| Crystal | Symmetry | Theory | Result |
|---|---|---|---|
| InGaSe2 | I4/mcm | PBE | volume of the unit cell 441.2 Å³; number of atoms in the cell 16 |
| HfPt5Zn2 | I4/mmm | r2SCAN | volume of the unit cell 242.6 Å³; number of atoms in the cell 16 |
| AgAuO3 | Cc | r2SCAN | volume of the unit cell 258.2 Å³; number of atoms in the cell 20 |
| Li3BiTe3 | R-3 | r2SCAN+rVV10 | volume of the unit cell (hexagonal axes) 1203 Å³; number of atoms in the cell 42; volume per atom 28.65 Å³ |